DFT results

PRuTa4 [P4/mcc]
functional: GGA-PBEsol
conventional cell volume: 193.3 Å³
number of atoms in the cell: 12
volume per atom: 16.11 Å³

corundum-type In2O3 [R-3c]
functional: GGA-PBEsol
conventional cell volume (hexagonal axes, 30 atoms): 383.2 Å³

AlNi6Si [P4/mmm]
functional: r2SCAN meta-GGA
conventional cell volume (Z = 1): 85.41 Å³

Ge4Hf4S3Se [I4mm]
functional: GGA-PBEsol
conventional cell volume: 414.9 Å³
number of atoms in the cell: 24
volume per atom: 17.29 Å³

AgInO [P-42m]
functional: r2SCAN meta-GGA
conventional cell volume: 241.4 Å³
number of formula units Z: 4

GaHfIr2 [Fmmm]
functional: OFR2
conventional cell volume: 245.7 Å³
number of atoms in the cell: 16

NbTi [Cmmm]
functional: PET-MAD-S 1.6 (machine-learned potential)
remark: doubtful: it relaxed to a cell whose proportions differ from the given one's by over 8%
conventional cell volume (4 atoms): 70.87 Å³
volume per atom: 17.72 Å³

cubic iron germanide
functional: MACE-MPA-0 (machine-learned potential)
conventional cell volume (Z = 4): 102.0 Å³